DFT results

r²SCAN+SOC predicts that K₂PtS₂ (No. 36) has a volume of the unit cell of 497.9 Å³, a number of atoms in the cell of 20 and a volume per atom of 24.90 Å³. r2SCAN meta-GGA gives Hg₂U (No. 191) a cell volume V of 69.60 Å³, a number of formula units Z of 1 and a volume per atom of 23.20 Å³. r2SCAN meta-GGA predicts that As₃Cr₃K₂ (No. 38) has a unit cell volume of 768.0 Å³ and a number of formula units Z of 4. r2SCAN meta-GGA gives Ag₂MgS₂Se₂Si (No. 5) a conventional cell volume of 371.9 Å³ and a number of formula units Z of 2. rVV10 gives ordered ZrSSe₀.₅Te₀.₅ (No. 156) a unit cell volume of 154.3 Å³ and a number of atoms in the cell of 6. r2SCAN meta-GGA predicts that As₂Be₃SiTe₂ (No. 115) has a unit cell volume of 330.6 Å³ and a number of atoms in the cell of 16. GGA-PBEsol gives Al₂LiPd (No. 225) a unit cell volume of 221.0 Å³ and a number of formula units Z of 4. HSE06+D3 predicts that alpha-indium(III) iodate has a unit cell volume of 406.1 Å³ and a number of atoms in the cell of 26. r²SCAN+rVV10 predicts that BrClGd (No. 164) has a unit cell volume (6 atoms) of 166.7 Å³. r²SCAN+rVV10 predicts that I₆NiTe (No. 146) has a conventional cell volume (hexagonal axes, Z = 3) of 886.3 Å³. GGA-PBEsol predicts that CNTa₄ (No. 12) has a unit cell volume of 160.8 Å³ and a number of formula units Z of 2. r2SCAN meta-GGA predicts that LiMnNp₂O₈ (No. 65) has a volume of the conventional unit cell (24 atoms) of 289.0 Å³. r2SCAN meta-GGA predicts that HgPb₃S₂SeTe (No. 107) has a volume of the conventional unit cell of 926.5 Å³ and a number of formula units Z of 4. GGA-PBEsol gives As₂BIn (No. 156) a volume of the conventional unit cell of 80.68 Å³, a number of formula units Z of 1 and a volume per atom of 20.17 Å³. HSE06 hybrid DFT gives CuGe₃NiO₈ (No. 8) a conventional cell volume (Z = 2) of 266.9 Å³. r2SCAN meta-GGA gives Cs3C14 (C2/m) a conventional cell volume (Z = 2) of 446.4 Å³. MACE-MPA-0 (machine-learned potential) predicts that Fe4IrCuGe2 (P-4m2) has a unit cell volume of 101.8 Å³, a number of formula units Z of 1 and a volume per atom of 12.72 Å³. GGA-PBEsol predicts that LaY (R-3m) has a unit-cell volume (hexagonal axes) of 193.8 Å³ and a number of formula units Z of 3. r²SCAN+D3 predicts that SbSiTe₃ (No. 148) has a cell volume V (hexagonal axes, 30 atoms) of 971.4 Å³ and a volume per atom of 32.38 Å³. PET-OMat-S (machine-learned potential) predicts that GeNi₃Pd₂Si₃ (No. 38) has a cell volume (18 atoms) of 237.9 Å³. DFT-LDA gives Ga₂SSe (No. 187) a unit-cell volume of 177.8 Å³, a number of formula units Z of 2 and a volume per atom of 22.23 Å³. DFT-LDA predicts that BP (boron monophosphide) (No. 194) has a conventional cell volume (Z = 2) of 61.59 Å³. PBE0 gives Ba₂₃CuO₃₀Sr₆ (No. 1) a unit-cell volume of 1208 Å³, a number of formula units Z of 1 and a volume per atom of 20.13 Å³. r2SCAN meta-GGA gives double perovskite La₂LiNbO₆ a unit cell volume of 258.0 Å³ and a number of atoms in the cell of 20. r²SCAN+U predicts that LuO₄W (No. 13) has a cell volume V of 141.4 Å³ and a number of formula units Z of 2. r2SCAN meta-GGA gives As₂Li₃Y (No. 164) a volume of the unit cell (Z = 1) of 104.7 Å³. r2SCAN meta-GGA predicts that Al₄P₅Sc (No. 82) has a unit cell volume of 432.2 Å³, a number of formula units Z of 2 and a volume per atom of 21.61 Å³. GGA-PBEsol predicts that NaPtO6I (P312) has a unit cell volume (Z = 1) of 119.9 Å³. PET-OMat-S (machine-learned potential) predicts that BPd₃Yb (No. 221) has a cell volume of 78.43 Å³, a number of atoms in the cell of 5 and a volume per atom of 15.69 Å³. optB88-vdW gives CHf₂S MAX phase a unit cell volume (8 atoms) of 119.3 Å³ and a volume per atom of 14.91 Å³. LAK predicts that fcc elemental iron (No. 225) (remark: not the ground state; doubtful) has a cell volume of 51.80 Å³ and a number of atoms in the cell of 4. SevenNet-0 (machine-learned potential) gives AgBa₂Br₆Na (No. 146) a unit cell volume (hexagonal axes) of 1110 Å³, a number of formula units Z of 3 and a volume per atom of 37.02 Å³.